DFT results

Crystal & Symmetry & Case & Method & Density of states N(E) averaged over approximately EF ± 0.2 eV [states/eV per atom] \\
\hline
TiNbAl6 & C2/m & (010) surface, 3.8 Å film & r2SCAN meta-GGA & 0.769 \\
BaCoZn3 & Pm-3m & - & WC & 0.504 \\